Simulation summary

Li2CaZnSb2 (P-4m2) by PBEsol => unit cell volume (Z = 1) 150.4 Å³
BiAsP2Se6 (P1) by vdW-DF-cx => unit cell volume (10 atoms) 247.0 Å³
ordered LuGa0.5Al0.5O3 (R3) by SevenNet-0+D3(BJ) (machine-learned potential) => unit-cell volume (hexagonal axes, 30 atoms) 338.3 Å³, volume per atom 11.28 Å³
Pb4CGe3 (Amm2) by r2SCAN+SOC => conventional cell volume 502.5 Å³, number of formula units Z 2, volume per atom 31.40 Å³
Ni3PH (R-3c) by r2SCAN => cell volume V (hexagonal axes, 30 atoms) 272.4 Å³, volume per atom 9.080 Å³
YGa(BO3)2 (C2) by r2SCAN+rVV10 => cell volume 213.0 Å³, number of formula units Z 2, volume per atom 10.65 Å³
τ-manganese aluminum (P4/mmm) by PBE => cell volume V (Z = 1) 26.52 Å³, volume per atom 13.26 Å³
Sr(N3)Br (P21/m) by HSE06 => unit cell volume 185.2 Å³, number of formula units Z 2